Simulation summary

AlPt7Ca2P3 (space group I-4m2) by DFT-r2SCAN => field gradient Vzz (Ca) -0.58 ×10²¹ V/m², field gradient's asymmetry (Ca) 0.26, quadrupole coupling size (Ca) 0.575 MHz, highest NQR line (Ca) 0.122 MHz, field gradient Vzz (Al) 0.00 ×10²¹ V/m²
SrZnGe2 (space group Cmcm) by DFT-r2SCAN => permittivity at 633 nm (ε1) 0.51, permittivity at 633 nm (ε2) 12
Ga2PdNiSr (space group I-4m2) by DFT-r2SCAN => field gradient Vzz (Ga) 3.20 ×10²¹ V/m², field gradient's asymmetry (Ga) 0.33, quadrupole coupling size (Ga) 13.2 MHz, highest NQR line (Ga) 6.73 MHz
Sc2Te (space group Pnma), (1 0 0) face, top layer Te, then Sc by DFT-r2SCAN => work function 3.74 eV
GaAlB2As4 (space group Amm2) by DFT-PBEsol => volume 17.9 Å³/atom
Pt5Ru (space group P4/mmm) by HSE12 => density of states within about 0.2 eV of the Fermi level 0.902 states/eV per atom
C13H8N2OTe (space group C2) by r²SCAN+rVV10 => electrons per atom (filled shells, N 2p) 3.8, band centre from the valence band top (filled shells, N 2p) -3.37 eV, electrons per atom (filled shells, Te 5s) 1.7, band centre from the valence band top (filled shells, Te 5s) -9.36 eV, electrons per atom (filled shells, Te 5p) 3.0, band centre from the valence band top (filled shells, Te 5p) -2.46 eV
GaOsFeTa (space group F-43m) by DFT-r2SCAN => mean electron effective mass 1.60 m_e
orthorhombic iron ditelluride, V_Te center, in the growth limit that most favours this defect by r²SCAN with HSE06 band edges (remark: further charges may be stable) => formation energy with Fermi level in mid gap 2.52 eV
C6H10Ag2I2N2S2 (space group P-1) by r²SCAN+rVV10 => electron mass (at 12° from b) 2.5 m_e, electron mass (at 10° from the normal to the ab plane) 4.4 m_e, electron mass (at 16° from the normal to the bc plane) 6.8 m_e
In5PdNiSr (space group Imm2) by DFT-r2SCAN => states at the Fermi level 0.29 per eV per atom
Na2Co(CO3)(SO4) (space group P21) by DFT-HSE06 => computed band gap 4.55 eV